Simulation summary

1. Mg3TeSe2 [Cc], holes: HSE06+SOC absolute Seebeck coefficient S(T = 900 K) at doping level N = 1e+18 cm⁻³ 731 μV K⁻¹, absolute Seebeck coefficient S(T = 900 K) at doping level N = 1e+19 cm⁻³ 532 μV K⁻¹, absolute Seebeck coefficient S(T = 900 K) at doping level N = 1e+20 cm⁻³ 335 μV K⁻¹, absolute Seebeck coefficient S(T = 900 K) at doping level N = 1e+21 cm⁻³ 144 μV K⁻¹
2. Sc<sub>5</sub>Ru<sub>4</sub>Au [No. 123]: r²SCAN absorption cross section per unit volume of a small sphere in water from 400 to 700 nm 15 μm²/μm³, absorption cross section per unit volume of a small sphere in water from 700 to 1350 nm 7.8 μm²/μm³